Computed values

RbF(010) surface (Cmcm) by r²SCAN => surface energy 0.18 J/m2
Cs₃Co₂F₉ (C2/c) by r2SCAN+U => mean phonon frequency (Cs) 62 cm-1, mean phonon frequency (Co) 261 cm-1, mean phonon frequency (F) 261 cm-1
Cu2HgIn2S5 (Cm), electrons by r2SCAN with spin–orbit coupling (remark: The undoped crystal's own electrons and holes change the coefficient by 10 μV/K or more up to 10¹⁸ per cm³ at 300 K, up to 10¹⁹ at 600 K and up to 10¹⁹ at 900 K, and the second set's often at heavier doping and lower temperature too. Those values hang on the gap, and on giving electrons and holes the same relaxation time. r2SCAN can close a real gap) => highest power factor over relaxation time (300 K) 0.76 ×10¹⁰ W/(m K² s), highest power factor over relaxation time (600 K) 2.7 ×10¹⁰ W/(m K² s), highest power factor over relaxation time (900 K) 5.5 ×10¹⁰ W/(m K² s)
Bi4Te5S (Cm) by r2SCAN+rVV10 shifted to the HSE06 gap => theoretical onset above band gap 0.32 eV, onset of direct absorption at 10 per μm 1.50 eV, direct absorption at 589 nm 80 per μm, efficiency of an ideal solar cell 0.5 μm thick by direct absorption 21.9 %
Ga4Al (P4/mmm) by r²SCAN => quadrupole coupling size (Al) 0.395 MHz, highest NQR line (Al) 0.118 MHz
SrPdF₄ (I4/mcm) by r2SCAN with spin–orbit coupling (remark: The undoped crystal's own electrons and holes change the coefficient by 10 μV/K or more up to 10¹⁸ per cm³ at 900 K, and the second set's often at heavier doping and lower temperature too. Those values hang on the gap, and on giving electrons and holes the same relaxation time. r2SCAN usually makes a gap too narrow. HSE06 gives these bands a gap of 3.58 eV; The holes are so heavy that they may hop rather than move in bands, which the calculation assumes) => undoped carriers of each sign (900 K) 8.5e+16 per cm³
Si2N2O (Cmc21), B on Si's site next to a vacancy of O by PBE0 => transition level above valence band (+1/0) 3.21 eV, transition level above valence band (0/-1) 4.30 eV
Nb₄V₂Si₅(121) surface (Ibam) by r²SCAN => work function 4.16 eV